DFT results

According to r2SCAN, CuTaS<sub>2</sub> (P6<sub>3</sub>mc, No. 186) has a bulk modulus K of 135 GPa. At the r2SCAN level, ZrNbPt<sub>12</sub>Sb<sub>2</sub> (I4/mmm, No. 139) shows a bulk modulus K of 219 GPa. At the r2SCAN level, CaMg<sub>2</sub>CuAu<sub>4</sub> (R-3m, No. 166) shows a bulk modulus K of 67 GPa. At the r2SCAN level, Sr<sub>8</sub>CuIn<sub>2</sub> (C2/m, No. 12) shows a bulk modulus K of 19 GPa. At the r2SCAN level, AuGe<sub>2</sub> (C2/c, No. 15) shows a bulk modulus K of 70 GPa. According to r2SCAN+U, Mg<sub>2</sub>CrO<sub>4</sub> (C2/c, No. 15) has a bulk modulus K of 164 GPa. According to r2SCAN+rVV10, MnTi<sub>2</sub>S<sub>6</sub> (P-3m1, No. 164) has a bulk modulus K of 41 GPa. At the r2SCAN level, Co2NaS4 (P2/m) shows a bulk modulus K of 52 GPa. At the r2SCAN level, MgRh<sub>2</sub>IrO<sub>6</sub> (R3, No. 146) shows a bulk modulus K of 219 GPa. At the r2SCAN level, PtMgAsO6 (P-31c) shows a bulk modulus K of 147 GPa. At the BEEF-vdW level, Li<sub>6</sub>AsP (P-6m2, No. 187) shows a bulk modulus K of 41 GPa. According to r2SCAN, Sr<sub>4</sub>Cu<sub>3</sub>Au (Pmm2, No. 25) has a bulk modulus K of 32 GPa. According to PBEsol, MgGe (P4/mmm, No. 123) has a bulk modulus K of 60 GPa. According to r2SCAN, orthorhombic BaNi<sub>2</sub>P<sub>4</sub> has a bulk modulus K of 107 GPa. At the r2SCAN level, Zr<sub>2</sub>SeS<sub>2</sub> (C2/m, No. 12) shows a bulk modulus K of 79 GPa. At the r2SCAN level, Sc<sub>2</sub>Ge<sub>5</sub> (Pmmn, No. 59) shows a bulk modulus K of 86 GPa.